First-principles data

crystal & symmetry & case & functional & remark & result \\
\hline
Ag3(PF6)Br2 & C2/m & - & r²SCAN & - & average volume per atom 17.4 A^3/atom \\
monoclinic C₁₂H₁₂CdN₁₀O₂ & P2₁/c & - & r²SCAN+rVV10 & - & conduction-band mass along the layers 6.9 mₑ; electron density-of-states effective mass 6.3 mₑ; effective density of states in the conduction band at 300 K 3.9e+20 per cm³; energy separation between the two lowest conduction bands 0.00 eV; hole mass 3.4 mₑ; hole effective mass parallel to the layers 2.3 mₑ \\
La2Ir & Pnma & 193Ir Mössbauer spectrum & r²SCAN & - & chemical isomer shift of Ir relative to iridium metal 2.57 mm/s \\
monoclinic Pb₂V₃O₉ & Cc & - & r²SCAN+U & - & highest magnetic moment on any atom 0.71 μB; μ_0M_s 0.00 T; magnetic energy difference ΔE = E_other − EFM (lowest-energy other order) -1 meV per magnetic atom \\
tetragonal Ag₂CuTaTe₄ & P4̄2m & - & HSEsol & - & calculated E_gap 1.78 eV \\
rhombohedral Sr₈CaP₆ & R3̄ & - & HSE06 with spin–orbit coupling & - & a-axis electrical conductivity per relaxation time σ/τ of the undoped material at 600 K 2.3e-05 ×10¹⁸ per Ω m s; a-axis electrical conductivity per relaxation time σ/τ of the undoped material at 900 K 0.0023 ×10¹⁸ per Ω m s; conductivity-to-relaxation-time ratio (undoped, c direction, 600 K) 5.8e-05 ×10¹⁸ per Ω m s; conductivity-to-relaxation-time ratio (undoped, c direction, 900 K) 0.0052 ×10¹⁸ per Ω m s \\
orthorhombic CoSn & Pnma & - & r²SCAN & With all its spins parallel, the crystal lies 54 meV per spin above this order in r2SCAN, which is far less than in the model. So its spins don't follow the model, and none of these values can be relied on & Néel temperature 594 K; molecular-field ordering temperature 782 K; Curie–Weiss θ -240 K; magnon bandwidth 507 meV; speed of the fastest magnons 130 km s⁻¹; magnon velocity (minimum) 69 km s⁻¹ \\
rhombohedral MgZrP₂ & R3̄m & - & r²SCAN & - & mean net atomic charge of Mg from Bader analysis 1.68 e; mean net atomic charge of Zr from Bader analysis 1.92 e; mean net atomic charge of P from Bader analysis -1.80 e \\
orthorhombic AgInTeS & I2₁2₁2₁ & - & HSE06 & - & ΔEf -0.46 eV/atom \\
rhombohedral Ca₂RhAg₃ & R3̄m & - & r²SCAN & - & imaginary part of the interband dielectric function at 3 eV 5.9; imaginary part of the interband dielectric function at 5 eV 3.3 \\
orthorhombic ordered Al₀.₆Ga₀.₄P₀.₂As₀.₈ & Imm2 & at a pressure of 2 GPa & r²SCAN & - & calculated E_gap 1.71 eV \\
Mn13Ge2 & P-1 & - & r²SCAN+rVV10 & - & degree of elongation of the equilibrium particle shape 1.08; flatness of the equilibrium crystal shape 1.124; area fraction of the dominant facet family in the Wulff shape 27 %; surface energy weighted by Wulff facet area fractions 1.66 J/m2; ΔEf (5 nm particle) 0.146 eV/atom \\
CoAl2Si2 & C2/m & (100) surface, ending in 2 Al over Si & r²SCAN & - & tensile surface stress τ averaged over in-plane directions 2.9 N/m \\
monoclinic ZnGeAsP & Cc & calculated at 600 K & r²SCAN & - & phonon thermal conductivity (κph) 10 W m⁻¹ K⁻¹; monoisotopic lattice thermal conductivity 10 W m⁻¹ K⁻¹; κL at 100 nm grain size 5.0 W m⁻¹ K⁻¹; lattice contribution to the thermal diffusivity 5.3 mm²/s; CV/V 1.91 MJ/(m³ K); specific-heat-weighted anharmonic phonon linewidth in percent of frequency 1.7 \\
monoclinic Ag₂InSe₂S & Cc & - & r²SCAN+D3(BJ) & - & mean density of states in a window of roughly ±0.4 eV centred on EF 0.524 states/eV per atom \\
monoclinic LiCeAgSe₃ & P2₁/m & - & r²SCAN & - & energy above the convex hull 57 meV/atom; cohesive energy of the solid 3.96 eV/atom; density ρ 6.19 g/cm^3 \\
Fm-3m Li2S(111) on P-1 Bi4O7(010) & - & - & r²SCAN+rVV10 & - & work of separation 0.93 J/m2; d_min (film–substrate) 1.91 Å; interfacial dipole shift 0.40 eV \\
tetragonal Au₁₂Zn₃Al & P4/mmm & - & r²SCAN & - & CIE 1976 lightness 80; CIELAB red-green coordinate a* 7; CIE b* 4; CIELAB chroma 8 \\
C & Fd-3m & N on C's site next to P on C's site & HSE06 & - & complex binding energy (positive if bound) for EF at the VBM -0.74 eV; complex binding energy (positive if bound) for EF at midgap -0.15 eV; complex binding energy (positive if bound) for EF at the CBM 1.75 eV; complex binding energy (positive if bound) for neutral defects 2.46 eV \\
monoclinic NiPdO₃ & C2/c & - & r²SCAN+U & - & ΔEf -0.71 eV/atom \\
orthorhombic Si₇C & Pmm2 & -2.4% uniaxial deformation along [010] & r²SCAN & without LO-TO splitting & maximum zone-center phonon frequency (no LO-TO splitting) 720 cm⁻¹ \\
orthorhombic Ti₄PdAu & Cmmm & - & PET-OMat-S (machine-learned potential) & - & lowest optical phonon frequency at Γ (imaginary shown as negative) 47.27 cm⁻¹ \\
Ag₃Sn (001) on ScAl₃N₄ (010) [wurtzite (11-20)] & - & - & r²SCAN+rVV10 & this method failed a lab check: work of separation & work of separation 1.05 J/m2 \\
rhombohedral MgLa₂TiO₆ & R3̄ & - & LDA+U & - & lowest optical phonon frequency at Γ (imaginary shown as negative) -53.45 cm⁻¹; mean electronic dielectric constant ε∞ 5.176; long-wavelength index of refraction (isotropic average) 2.275; birefringence Δn (ne − no) -0.068 \\